[optB88-vdW] TiSeTe (P3m1): electronic DOS in a window of about ±0.2 eV centered on the Fermi energy = 0.424 states/eV per atom, mean magnitude of the group velocity on the Fermi surface = 3.124 10⁵ m/s
[r2SCAN+SOC] tetragonal Co2ZrSi2 (No. 139): electronic DOS in a window of about ±0.2 eV centered on the Fermi energy = 0.441 states/eV per atom